Y3NiPtAg3 (P-62c) by DFT-r2SCAN -> unit cell volume (Z = 2) 338.1 Å³, volume per atom 21.13 Å³
TiRu3 (P63/mmc) by HISS -> conventional cell volume 109.0 Å³, number of atoms in the cell 8
Cu4AgZn4Ga (P4/m) by r2SCAN+rVV10 -> conventional cell volume 130.0 Å³, number of atoms in the cell 10
Cu2ZrTeSeS (C2/m) by DFT-r2SCAN -> cell volume (24 atoms) 549.8 Å³, volume per atom 22.91 Å³
HfMnGe<sub>2</sub> (No. 55) by DFT-r2SCAN -> conventional cell volume (48 atoms) 768.5 Å³, volume per atom 16.01 Å³
ZrC (No. 186) by DFT-PBEsol -> unit-cell volume (Z = 8) 256.0 Å³, volume per atom 16.00 Å³
Sc<sub>3</sub>CP (No. 63) by r2SCAN+D3(BJ) -> cell volume 327.1 Å³, number of atoms in the cell 20
Li<sub>2</sub>CGe (No. 194) by AM05 -> volume of the conventional unit cell 101.5 Å³, number of atoms in the cell 8